First-principles data

compound & space group & theory & average volume per atom [A^3/atom] \\
\hline
Li2Ge2Se3 & C2/m & DFT (r2SCAN) & 23.4 \\
VTaCSe2 & P3m1 & BEEF-vdW & 17.1 \\
V2ZrS4Te2 & P-3m1 & rev-vdW-DF2 & 21.6 \\
Hf-Ir-Cu compound HfIrCu₄ & #216 & DFT-LDA & 12.6 \\